Computed values

Crystal	Space group	Theory	Result
tetragonal NiO	P4_2/mnm	DFT-PBEsol	unit cell volume (8 atoms) 86.50 Å³
defect chalcopyrite CdAl2S4	I-4	r2SCAN+rVV10	volume of the unit cell 311.8 Å³; number of formula units Z 2
cubic ScCd2Zn	Fm-3m	mBEEF	unit cell volume (16 atoms) 311.1 Å³
tetragonal Ti3Ni13	P4/mmm	DFT-PBEsol	unit cell volume 176.6 Å³; number of atoms in the cell 16
trigonal Bi3InSe6	P3m1	r2SCAN+rVV10	cell volume V (10 atoms) 292.5 Å³
rhombohedral Ge2SiC2	R3m	DFT (LDA)	unit cell volume (hexagonal axes, Z = 6) 380.5 Å³; volume per atom 12.68 Å³
trigonal BeHgS2	P3m1	DFT (LDA)	volume of the unit cell (Z = 1) 74.69 Å³
rhombohedral AlInN2	R-3m	WC	volume of the unit cell (hexagonal axes) 127.8 Å³; number of formula units Z 3; volume per atom 10.65 Å³
Nb2C	P-3m1	DFT-PBEsol	unit cell volume (3 atoms) 41.44 Å³
monoclinic In5GaN6	Cm	GFN1-xTB (tight binding)	unit cell volume (Z = 2) 396.5 Å³; volume per atom 16.52 Å³
orthorhombic TiTa5NiPt	Pmm2	EAM (force field)	unit-cell volume (Z = 1) 138.5 Å³
chalcopyrite ZnGeP2	I-42d	rev-vdW-DF2+U	conventional cell volume 323.9 Å³; number of atoms in the cell 16
monoclinic LaTaO4	P2/c	DFT-r2SCAN	conventional cell volume 165.8 Å³; number of atoms in the cell 12
tetragonal Zn2Au2O3	I4_1/amd	DFT-r2SCAN	unit-cell volume (Z = 4) 393.1 Å³
tetragonal Ba4CuZn	P4/mmm	DFT-PBEsol	cell volume 231.2 Å³; number of atoms in the cell 6; volume per atom 38.53 Å³
monoclinic Y3In2Al2GaN8	Cm	PET-OMAD-S (machine-learned potential)	cell volume V (Z = 2) 380.0 Å³; volume per atom 11.88 Å³
D03 Fe3Co	Fm-3m	MACE-MPA-0 (machine-learned potential)	unit cell volume (16 atoms) 188.3 Å³
tetragonal Ti3Au2	I4/mmm	DFT-HSE06	volume of the conventional unit cell (Z = 2) 169.1 Å³
monoclinic ordered BiBr2I0.5Cl0.5	Cm	HSE06+D3	conventional cell volume (16 atoms) 610.3 Å³
rhombohedral SrMg2Au2Al2	R-3m	DFT-r2SCAN	unit-cell volume (hexagonal axes, Z = 3) 471.8 Å³
cubic Mg3ZnO4	Pm-3m	DFT-PBE	volume of the conventional unit cell 78.15 Å³; number of formula units Z 1
orthorhombic YNiAl2	Cmmm	MACE-MPA-0 (machine-learned potential)	unit cell volume 298.5 Å³; number of formula units Z 4
orthorhombic VAu5	Cmmm	DFT-r2SCAN	unit-cell volume 206.6 Å³; number of formula units Z 2
orthorhombic ordered Mg0.25Cd0.75Se0.25S0.75	Amm2	DFT-PBEsol	unit cell volume 400.9 Å³; number of atoms in the cell 16; volume per atom 25.05 Å³
orthorhombic ordered MgZn0.5Cd0.5HfO4	Imm2	r2SCAN+D3(BJ)-ATM	volume of the conventional unit cell 340.2 Å³; number of atoms in the cell 28; volume per atom 12.15 Å³
tetragonal Ba5SrLu4O10Te2	I4mm	DFT-HSE06	cell volume V 888.6 Å³; number of formula units Z 2
orthorhombic ErIrGe2	Immm	DFT-r2SCAN	volume of the conventional unit cell 595.5 Å³; number of atoms in the cell 32
Zn2LuSbO6	C2/m	DFT-r2SCAN	volume of the conventional unit cell 235.0 Å³; number of atoms in the cell 20; volume per atom 11.75 Å³
HfSiO4	I41/amd	MACE-MPA-0 (machine-learned potential)	conventional cell volume 264.1 Å³; number of atoms in the cell 24
Cd2SeO	P-4m2	MACE-MPA-0 (machine-learned potential)	volume of the conventional unit cell (8 atoms) 177.6 Å³
fct FePt	-	EAM (force field)	volume of the unit cell 25.69 Å³; number of formula units Z 1
tetragonal Cs2RbTcO4	I-42m	DFT-r2SCAN	unit cell volume 379.2 Å³; number of formula units Z 2